Cu2MnI4 [#42] | MACE-MPA-0+D3(BJ) (machine-learned potential) | cell volume (Z = 4): 848.6 Å³
bcc W | AM05 | conventional cell volume: 31.35 Å³ | number of atoms in the cell: 2
FeO4 [#15] | r2SCAN+rVV10 | cell volume V (Z = 4): 246.5 Å³
BaPdF4 [#140] | r2SCAN+rVV10 | conventional cell volume (Z = 4): 408.7 Å³
Sr2AgN [#63] | r²SCAN | unit cell volume (16 atoms): 387.2 Å³
Ti2WS2Se4 [#156] | rev-vdW-DF2 | unit cell volume: 189.7 Å³ | number of formula units Z: 1 | volume per atom: 21.07 Å³
In5P4As [#44] | GGA-PBE | unit cell volume: 541.0 Å³ | number of formula units Z: 2
Na5Pb2O6 [#162] | SevenNet-0 (machine-learned potential) | unit cell volume (13 atoms): 207.6 Å³
Mg3CuZn2O6 [#156] | MACE-MPA-0 (machine-learned potential) | conventional cell volume (Z = 1): 146.1 Å³ | volume per atom: 12.17 Å³
Zr3Te2Se [Cmcm] | PET-OMat-S (machine-learned potential) | unit cell volume (Z = 4): 549.0 Å³
Mg3ZnSi4As8 [#1] | r²SCAN | unit cell volume: 368.0 Å³ | number of formula units Z: 1
Mg2Mn3Si5P10 [#1] | r²SCAN | unit-cell volume (20 atoms): 402.4 Å³ | volume per atom: 20.12 Å³
SrSnTe2 [#123] | r²SCAN | unit cell volume (4 atoms): 140.9 Å³
FeBSe3 [#148] | r2SCAN+rVV10 | conventional cell volume (hexagonal axes): 546.9 Å³ | number of atoms in the cell: 30 | volume per atom: 18.23 Å³
Mn3FeNi2 [P4/mmm] | GGA-PBEsol (remark: doubtful: it relaxed to a cell whose proportions differ from the given one's by over 8%) | volume of the conventional unit cell: 68.52 Å³ | number of formula units Z: 1
Pt5SnP [#123] | SCAN | unit-cell volume: 108.0 Å³ | number of formula units Z: 1
WPt5 [P-62m] | GGA-PBEsol | cell volume V: 90.23 Å³ | number of atoms in the cell: 6
Hf2ZrVN4 [R3m] | r²SCAN | volume of the unit cell (hexagonal axes, Z = 3): 264.2 Å³ | volume per atom: 11.01 Å³
CaY3Zn2 [#123] | r²SCAN | unit cell volume (6 atoms): 165.1 Å³
SrBi2HfO6 [#146] | MACE-MPA-0 (machine-learned potential) | unit-cell volume (hexagonal axes): 482.8 Å³ | number of atoms in the cell: 30
Th2Os3Ir3Si4 [#191] | r²SCAN | volume of the conventional unit cell (12 atoms): 199.4 Å³
Cd2InBi5 [Cm] | r2SCAN+rVV10 | unit cell volume (16 atoms): 473.3 Å³
ZrCrNi4Te6 [#6] | rev-vdW-DF2 | unit-cell volume: 270.7 Å³ | number of atoms in the cell: 12
SbICl6 [#12] | optB86b-vdW | unit cell volume (16 atoms): 500.0 Å³
IrPdGe2 [Pmc21] | r²SCAN | unit cell volume: 127.0 Å³ | number of formula units Z: 2 | volume per atom: 15.88 Å³
RhPd6Ni2Cu19 [P4mm] | GGA-PBE | conventional cell volume: 357.8 Å³ | number of atoms in the cell: 28
CrAs2 [#194] | GGA-PBEsol | volume of the conventional unit cell (Z = 2): 100.2 Å³
Y9In3O2 [P-3m1] | r²SCAN | unit cell volume (Z = 1): 336.4 Å³
NiCu6Al [#166] | EAM (force field) | cell volume (hexagonal axes): 307.3 Å³ | number of atoms in the cell: 24 | volume per atom: 12.80 Å³
Ga4GeSb2Se [#121] | r2SCAN+rVV10 | cell volume (16 atoms): 415.7 Å³
MgZr3Te6 [#148] | r²SCAN | unit cell volume (hexagonal axes): 883.5 Å³ | number of atoms in the cell: 30
Ni6CoCu2In6 [#148] | GGA-PBEsol | cell volume V (hexagonal axes, 45 atoms): 694.0 Å³